First-principles data

Sc2Co3Al, thin (10-10)-oriented layer, film thickness ~9 Å, plane indexed on the ordered lattice, Ni replacing the outermost Co atoms | PBEsol+DMFT | Sommerfeld coefficient γ: 18.444 mJ/(mol K²)